Q: What does r2SCAN give for cubic Hf3Zn3N (space group Fd-3m, cubic)?
A: The computed band gap with spin-orbit coupling is 0.00 eV.

Q: What does HSE06 give for triclinic Mg4GaBi2 (space group P1, triclinic)?
A: The computed band gap with spin-orbit coupling is 0.00 eV.

Task: estimate the r2SCAN result for SrCaSnN (space group Cmcm).
Answer: computed band gap with spin-orbit coupling 0.00 eV

Task: estimate the r2SCAN result for U4Ru7As6 (space group Im-3m).
Answer: computed band gap with spin-orbit coupling 0.00 eV